{"compound": "Ca5VO6", "space_group": "C2/m", "system": "+2% uniaxial deformation along [010], cell otherwise fixed", "method": "DFT-r2SCAN", "remark": "not the ground state", "lowest optical phonon at the zone centre (negative if imaginary) [cm⁻¹]": 180.5}
{"compound": "NbAsP", "space_group": "C2/m", "system": "under +2.4% shear between [001] and [010]", "method": "N12", "lowest optical phonon at the zone centre (negative if imaginary) [cm⁻¹]": 146.1}
{"compound": "AuZn5", "space_group": "P-62m", "system": "under biaxial strain of -1% in the (0001) plane", "method": "DFT-HSE06", "lowest optical phonon at the zone centre (negative if imaginary) [cm⁻¹]": 83.70}
{"compound": "2H-tungsten diselenide", "space_group": "P63/mmc", "method": "DFT (LDA)", "lowest optical phonon at the zone centre (negative if imaginary) [cm⁻¹]": 24.85}
{"compound": "PtTe", "space_group": "R-3m", "system": "under biaxial strain of +0.8% in the (0001) plane", "method": "rVV10", "lowest optical phonon at the zone centre (negative if imaginary) [cm⁻¹]": 78.83}
{"compound": "Sr2ZnS2F2", "space_group": "P-4m2", "method": "DFT-PBEsol", "lowest optical phonon at the zone centre (negative if imaginary) [cm⁻¹]": 89.77, "mean electronic relative permittivity": 4.467, "long-wavelength refractive index (mean over directions)": 2.114, "birefringence (extraordinary less ordinary index)": -0.193}
{"compound": "V2TaSn", "space_group": "Cmcm", "system": "-2.25% biaxial strain in the (001) plane, other dimensions held", "method": "DFT-r2SCAN", "lowest optical phonon at the zone centre (negative if imaginary) [cm⁻¹]": 93.39}
{"compound": "Ru2Si", "space_group": "P-62m", "method": "DFT-PBEsol", "lowest optical phonon at the zone centre (negative if imaginary) [cm⁻¹]": 88.65}